Se₈₂Ge₁₃Sb₅ glass | r2SCAN+rVV10 (remark: a learned potential made the glass; this method failed its lab check; its conductivities tend to be low) | Allen-Feldman thermal conductivity at room temperature 0.131 W/m-K | 300 K thermal diffusivity 0.102 mm²/s
Si₀.₆₄Ca₀.₂₃Zr₀.₁₃O₀.₈₁N₀.₆₄ glass | r2SCAN+rVV10 (remark: a learned potential made the glass; this method failed its lab check; its conductivities tend to be low) | Allen-Feldman thermal conductivity at room temperature 0.898 W/m-K | 300 K thermal diffusivity 0.431 mm²/s
Se₆₅Ge₂₅Ga₁₀ glass | r2SCAN+rVV10 (remark: a learned potential made the glass; this method failed its lab check; its conductivities tend to be low) | Allen-Feldman thermal conductivity at room temperature 0.160 W/m-K | 300 K thermal diffusivity 0.121 mm²/s
Se₆₆Te₂₃Ge₁₁ glass | r2SCAN+rVV10 (remark: a learned potential made the glass; this method failed its lab check; its conductivities tend to be low) | Allen-Feldman thermal conductivity at room temperature 0.127 W/m-K | 300 K thermal diffusivity 0.103 mm²/s
Ta₂O₅-ZrO₂ glass (molar ratio 37:63) | r2SCAN+rVV10 (remark: a learned potential made the glass; this method failed its lab check; its conductivities tend to be low) | Allen-Feldman thermal conductivity at room temperature 0.860 W/m-K | 300 K thermal diffusivity 0.357 mm²/s
amorphous Ti55Hf45 oxide | r2SCAN+rVV10 (remark: a learned potential made the glass; this method failed its lab check; its conductivities tend to be low) | Allen-Feldman thermal conductivity at room temperature 0.948 W/m-K | 300 K thermal diffusivity 0.356 mm²/s
amorphous B55Si28H17 at 1.849 g/cm³ | r2SCAN+rVV10 (remark: a learned potential made the glass; this method failed its lab check; its conductivities tend to be low) | Allen-Feldman thermal conductivity at room temperature 0.519 W/m-K | 300 K thermal diffusivity 0.289 mm²/s
Al₂O₃-Li₂O-SrO glass (molar ratio 51.3:16.8:31.9) | r2SCAN+rVV10 (remark: a learned potential made the glass; this method failed its lab check; its conductivities tend to be low) | Allen-Feldman thermal conductivity at room temperature 0.991 W/m-K | 300 K thermal diffusivity 0.433 mm²/s